Computed values

niobium disulphide (P-6m2, #187), atomically thin sheet, 3 layers | vdW-DF-C09 | cleavage energy 0.57 J/m2
HoMn2 (Fd-3m) | r2SCAN | states at the Fermi level 0.65 per eV per atom
SnGe2SiSe8 (P-4, #81) | MACE-MPA-0 (machine-learned potential) | shear modulus (Hill average) 10.43 GPa | Young's modulus (Hill average) 25.84 GPa | elastic constant C11 29.18 GPa | elastic constant C12 1.90 GPa | elastic constant C13 15.53 GPa | elastic constant C33 32.34 GPa
Ba2PdAl7 (P-4m2, #115) | r2SCAN | reflectance (450 nm) 58 % | reflectance (550 nm) 60 % | reflectance (633 nm) 58 % | reflectance (650 nm) 57 %